When rhombohedral Bi2PbS4 in R-3m is calculated with r²SCAN+rVV10, the volume of the conventional unit cell (hexagonal axes, 21 atoms) is 549.0 Å³ and the volume per atom is 26.14 Å³.
We ran PBEsol on tetragonal BiYSe2 in P4/mmm and found that its volume of the conventional unit cell (Z = 1) is 103.6 Å³ and its volume per atom is 25.90 Å³.
We ran r2SCAN on tetragonal NaYSe2O8 in I-4 and found that its volume of the conventional unit cell (Z = 2) is 287.0 Å³.
We ran r2SCAN on Cd3Zn2SeSTe3 in Cm and found that its volume of the conventional unit cell is 578.4 Å³, its number of formula units Z is 2 and its volume per atom is 28.92 Å³.
We ran SevenNet-0 (machine-learned potential) on Pb6MgSe7 in I4/mmm and found that its volume of the conventional unit cell is 813.0 Å³, its number of atoms in the cell is 28 and its volume per atom is 29.04 Å³.
We ran PBEsol on cubic WNb in Pm-3m and found that its volume of the conventional unit cell is 32.93 Å³ and its number of atoms in the cell is 2.
When orthorhombic CoCu2S3 in Pmmn is calculated with r2SCAN, the volume of the conventional unit cell (Z = 2) is 214.5 Å³.
When monoclinic RhTlF4 in C2/c is calculated with r2SCAN, the volume of the conventional unit cell is 355.9 Å³ and the number of atoms in the cell is 24.
We ran MS2 on monoclinic FePb4Sb6S14 in P2_1/c and found that its volume of the conventional unit cell is 1176 Å³, its number of atoms in the cell is 50 and its volume per atom is 23.52 Å³.
We ran HISS on cubic Ti3ScN4 in Pm-3m and found that its volume of the conventional unit cell is 77.16 Å³ and its number of formula units Z is 1.
We ran r²SCAN+rVV10 on triclinic C15H19AgBrN3O in P-1 and found that its volume of the conventional unit cell is 769.6 Å³ and its number of formula units Z is 2.
When Y2TeSe2 in R-3m is calculated with r2SCAN, the volume of the conventional unit cell (hexagonal axes) is 478.2 Å³, the number of formula units Z is 3 and the volume per atom is 31.88 Å³.
We ran MACE-MPA-0 (machine-learned potential) on NiAl2 in P-3m1 and found that its volume of the conventional unit cell is 41.48 Å³ and its number of formula units Z is 1.
We ran PET-MAD-S 1.6 (machine-learned potential) on ZrWSi4 in F222 and found that its volume of the conventional unit cell (24 atoms) is 353.3 Å³.
We ran r²SCAN+U+rVV10 on orthorhombic FeGeF8 in Pmn2_1 and found that its volume of the conventional unit cell is 236.8 Å³ and its number of formula units Z is 2.
We ran LDA on tetragonal Ag2MgSiSe4 in I-42m and found that its volume of the conventional unit cell (Z = 2) is 386.0 Å³ and its volume per atom is 24.12 Å³.
When orthorhombic CuPtLa2 in Amm2 is calculated with r²SCAN+rVV10, the volume of the conventional unit cell is 198.7 Å³, the number of atoms in the cell is 8 and the volume per atom is 24.83 Å³.
We ran PET-OMat-S (machine-learned potential) on tetragonal PdCo4Fe5 in P4/mmm and found that its volume of the conventional unit cell (Z = 1) is 119.7 Å³.
When MgZnTe2 in P-4m2 is calculated with PET-OMAD-S (machine-learned potential), the volume of the conventional unit cell is 122.4 Å³, the number of formula units Z is 1 and the volume per atom is 30.59 Å³.
When tetragonal cadmium difluoride in P4_2/mnm is calculated with r2SCAN, the volume of the conventional unit cell is 92.45 Å³ and the number of atoms in the cell is 6.
When monoclinic InPtSr2O6 in P2_1/c is calculated with r2SCAN, the volume of the conventional unit cell (20 atoms) is 263.4 Å³ and the volume per atom is 13.17 Å³.
We ran PBEsol on 413 MAX phase Ti4AlN3 and found that its volume of the conventional unit cell is 176.8 Å³ and its number of formula units Z is 2.
When tetragonal ZnBa2 in I4/mcm is calculated with LDA, the volume of the conventional unit cell (12 atoms) is 431.6 Å³.
We ran r²SCAN+rVV10 on monoclinic GaIn2I8 in C2/m and found that its volume of the conventional unit cell (22 atoms) is 900.0 Å³.